We ran HSE06 on monoclinic In5N3As2 (No. 5) and found that its unit cell volume is 394.1 Å³ and its number of atoms in the cell is 20. When orthorhombic Ta5Mo (No. 65) is calculated with HSE06, the unit cell volume is 210.9 Å³ and the number of formula units Z is 2. When hexagonal NbMo2Ru3 (No. 187) is calculated with SevenNet-0 (machine-learned potential), the unit cell volume is 92.49 Å³ and the number of formula units Z is 1. When CuZr4Se4S4 (F-43m) is calculated with r²SCAN, the cell volume V is 1177 Å³ and the number of atoms in the cell is 52. When tetragonal MoPt2Ag (No. 123) is calculated with r²SCAN, the conventional cell volume is 62.72 Å³, the number of formula units Z is 1 and the volume per atom is 15.68 Å³. When orthorhombic KAs (No. 19) is calculated with r²SCAN, the cell volume V is 501.8 Å³, the number of formula units Z is 8 and the volume per atom is 31.36 Å³. When trigonal Ti2MoSe2Te4 (No. 156) is calculated with rVV10, the cell volume is 236.5 Å³ and the number of atoms in the cell is 9. When tetragonal BeAg2GeSe4 (No. 121) is calculated with HSE06, the unit cell volume is 370.3 Å³ and the number of formula units Z is 2. When trigonal LiY6Al3Se14 (No. 143) is calculated with r²SCAN, the unit cell volume (Z = 1) is 566.9 Å³ and the volume per atom is 23.62 Å³. We ran r²SCAN on cubic ScI2 (No. 225) and found that its volume of the conventional unit cell is 403.8 Å³, its number of atoms in the cell is 12 and its volume per atom is 33.65 Å³. We ran PBEsol on rhombohedral ordered MgS0.8Te0.2 (No. 166) and found that its cell volume (hexagonal axes) is 568.3 Å³, its number of atoms in the cell is 30 and its volume per atom is 18.94 Å³. When monoclinic Al2V2O7 (No. 15) is calculated with r²SCAN+D3(BJ)-ATM, the volume of the conventional unit cell (44 atoms) is 496.0 Å³. We ran r²SCAN on monoclinic Bi2InSe4Cl (No. 12) (remark: doubtful: it relaxed to a cell whose proportions differ from the given one's by over 8%) and found that its volume of the conventional unit cell (16 atoms) is 445.7 Å³. We ran r²SCAN+U on orthorhombic Ca3Fe2O5Cl2 (No. 67) and found that its unit cell volume is 694.6 Å³ and its number of formula units Z is 4. We ran r²SCAN on orthorhombic Ti5Co2Zn4 (No. 55) and found that its volume of the conventional unit cell (22 atoms) is 317.5 Å³. When wurtzite-stannite Ag2ZnSiS4 is calculated with PET-OMat-S (machine-learned potential), the volume of the conventional unit cell (16 atoms) is 340.8 Å³.